We ran DFT-r2SCAN on Ba2Au6ZnSn (C2/m) and found that its interband contribution to ε2 at 0.5 eV is 74, its interband contribution to ε2 at 0.75 eV is 54, its interband contribution to ε2 at 1 eV is 39, its interband contribution to ε2 at 1.25 eV is 27, its interband contribution to ε2 at 1.5 eV is 21 and its interband contribution to ε2 at 2 eV is 15.
When Ca3Mg5Ag (P-62m) is calculated with DFT-r2SCAN, the interband contribution to ε2 at 3 eV is 3.1 and the interband contribution to ε2 at 5 eV is 2.8.
When HfBaSe₃ (P6₃/mmc) is calculated with r²SCAN+rVV10, the interband contribution to ε2 at 3 eV is 7.5 and the interband contribution to ε2 at 5 eV is 9.3.
When Zn₄IrNi₂ (I4/mmm) is calculated with DFT-r2SCAN, the interband contribution to ε2 at 0.5 eV is 24, the interband contribution to ε2 at 0.75 eV is 22, the interband contribution to ε2 at 1 eV is 35, the interband contribution to ε2 at 1.25 eV is 24, the interband contribution to ε2 at 1.5 eV is 18 and the interband contribution to ε2 at 2 eV is 21.
We ran DFT-r2SCAN on La2Pt4GeSb3 (P-4m2) and found that its interband contribution to ε2 at 3 eV is 12 and its interband contribution to ε2 at 5 eV is 7.8.
When Ru₃VY₂ (Cmmm) is calculated with DFT-r2SCAN, the interband contribution to ε2 at 3 eV is 20 and the interband contribution to ε2 at 5 eV is 8.6.
When L12 Co₃Ta (Pm3̄m) is calculated with DFT-r2SCAN, the interband contribution to ε2 at 0.5 eV is 21, the interband contribution to ε2 at 0.75 eV is 15, the interband contribution to ε2 at 1 eV is 17, the interband contribution to ε2 at 1.25 eV is 23, the interband contribution to ε2 at 1.5 eV is 29 and the interband contribution to ε2 at 2 eV is 45.
When ZnPt₆Y (P4/mmm) is calculated with DFT-r2SCAN, the interband contribution to ε2 at 3 eV is 16 and the interband contribution to ε2 at 5 eV is 8.4.